Calculations on orthorhombic intermetallic MgTaPt6 [Cmmm] with EAM (force field) yield a cell volume (16 atoms) of 253.1 Å³ and a volume per atom of 15.82 Å³.

Calculations on wurtzite ZnS [P63mc] with PBEsol yield a unit cell volume of 76.99 Å³ and a number of formula units Z of 2.

With vdW-DF-cx, we obtain for tetragonal ordered GeS0.2Se0.6Te0.2 [I4mm] a volume of the conventional unit cell (20 atoms) of 469.4 Å³.

With HSE06, we obtain for trigonal promethium titanium niobium oxide PmTiNbO6 [P312] a unit cell volume of 116.5 Å³ and a number of formula units Z of 1.

With PET-OMat-S (machine-learned potential), we obtain for orthorhombic hafnium carbide HfC [Immm] a unit cell volume of 50.09 Å³ and a number of formula units Z of 2.

With r2SCAN, we obtain for rhombohedral intermetallic Ni7Co [R-3m] a unit-cell volume (hexagonal axes) of 256.1 Å³ and a number of atoms in the cell of 24.

With PET-OMAD-S (machine-learned potential), we obtain for tetragonal intermetallic Ca5Pb4Al [P4/mmm] a volume of the unit cell (10 atoms) of 281.2 Å³.

With PBE+D3(BJ), we obtain for trigonal HfSSe [P3m1] (remark: doubtful) a unit cell volume (3 atoms) of 68.88 Å³.

With r2SCAN, we obtain for orthorhombic intermetallic Ag3Sn [Imm2] a cell volume (8 atoms) of 152.0 Å³.

Calculations on cubic intermetallic LiPtIn2 [Fm-3m] with LDA+SOC yield a unit cell volume of 268.0 Å³ and a number of formula units Z of 4.

Calculations on orthorhombic FeLuO3 [Pnma] with BEEF-vdW yield a unit cell volume (Z = 4) of 227.0 Å³ and a volume per atom of 11.35 Å³.

Calculations on IrPtO4 [Pmmm] with PBE yield a unit-cell volume (Z = 2) of 133.6 Å³ and a volume per atom of 11.13 Å³.

With PBEsol, we obtain for orthorhombic Ag2AsCuS4 [Aem2] a unit-cell volume of 654.7 Å³ and a number of formula units Z of 4.

With PET-OMAD-S (machine-learned potential), we obtain for Li2BaMg2Ga2 [R-3m] a volume of the unit cell (hexagonal axes) of 495.5 Å³, a number of atoms in the cell of 21 and a volume per atom of 23.59 Å³.

Calculations on cristobalite-type GeO2 [P41212] with HSE06 yield a unit cell volume (12 atoms) of 187.4 Å³ and a volume per atom of 15.62 Å³.

With HSE06, we obtain for K2CdCl4 [C2/m] a volume of the unit cell of 398.9 Å³ and a number of formula units Z of 2.